Simulation summary

Mo-terminated MoB2 (0001)–K (110) interface by r²SCAN+rVV10 → work of separation 1.06 J/m², work of adhesion (at most twice the metal's surface energy) 0.26 J/m², contact angle 0 degrees, spacing 3.16 Å
NiAl (110) [Pm-3m]/MoO3 (100) [Pnma] interface by r²SCAN+rVV10 (remark: this method failed a lab check: work of separation) → work of separation 1.41 J/m²
MgI2 (0001) [P-3m1]/Ag5SbS4 (110) [Cmc2_1] interface by r²SCAN+rVV10 → work of separation 0.182 J/m², shortest distance across 3.36 Å, interface dipole -0.280 eV
ZrB2 (10-11) [P6/mmm]/TaN (100) [Fm-3m] interface by r²SCAN+rVV10 → work of separation 3.01 J/m², shortest distance across 2.36 Å, contact potential 1.08 eV
LaPt2 (110) [Fd-3m]/MgTe2 (110) [Pa-3] interface by r²SCAN+rVV10 (remark: this method failed a lab check: work of separation) → work of separation 2.13 J/m²
IrAs3 (110) [Im-3]/AlInAs2 (100) [P-4m2] [zincblende (110)] interface by r²SCAN+rVV10 → work of separation 1.65 J/m², shortest distance across 2.42 Å, interface dipole -0.34 eV
P63/mmc C(0001) on P63mc GaN(10-10), fit 3 by r²SCAN+rVV10 (remark: this method failed a lab check: work of separation) → work of separation 0.418 J/m²
YF3 (010)–Au (001) interface by r²SCAN+rVV10 (remark: this method failed a lab check: a work of adhesion's change between two substrates) → work of separation 0.38 J/m², work of adhesion (at most twice the metal's surface energy) 0.38 J/m², contact angle 137 degrees
Cr5B3 (101) [I4/mcm]/YSi2 (001) [I4_1/amd] interface, fit 2 by r²SCAN+rVV10 → work of separation 3.94 J/m², shortest distance across 2.06 Å, contact potential 0.396 eV
Bi (0001) [R-3m]/ThO2 (111) [Fm-3m] interface by r²SCAN+rVV10 (remark: this method failed a lab check: work of separation) → work of separation 0.36 J/m²
Cr (110) [Im-3m]/Mn5Ge3 (10-10) [P6_3/mcm] interface by r²SCAN+rVV10 → work of separation 4.08 J/m², shortest distance across 2.39 Å, contact potential 0.0972 eV
Pm-3m CuAu3(110) on P63cm YInO3(11-20) by r²SCAN+rVV10 (remark: this method failed a lab check: work of separation) → work of separation 1.34 J/m²
ZrO2 (210) [Pca2_1]/MgGeN2 (010) [Pna2_1] interface by r²SCAN+rVV10 → work of separation 1.85 J/m², shortest distance across 1.84 Å, interface dipole -0.48 eV
GaSb (110) [F-43m]/TiO2 (110) [P4_2/mnm] interface by r²SCAN+rVV10 → work of separation 0.284 J/m², shortest distance across 1.89 Å, interface dipole -0.999 eV
Rb2PtC2 (10-10) [P-3m1]/AlGaAs2 (100) [P-4m2] [zincblende (110)] interface by r²SCAN+rVV10 → work of separation 0.29 J/m², shortest distance across 3.35 Å, interface dipole -2.49 eV
ZnSnSb2 (101) [I-42d]/CaSO4 (100) [Cmcm] interface by r²SCAN+rVV10 → work of separation 0.31 J/m², shortest distance across 2.17 Å, interface dipole 0.04 eV